junction between Si1−xGex (x = 0.46875) and Si, coherently strained to (001)-oriented Si0.53125Ge0.46875 | HSE06 + SOC | electron barrier from Si0.53125Ge0.46875 into Si -0.410 eV | hole barrier from Si0.53125Ge0.46875 into Si 0.249 eV | calculated Eg(Si0.53125Ge0.46875) 0.975 eV | calculated Eg(Si) 0.814 eV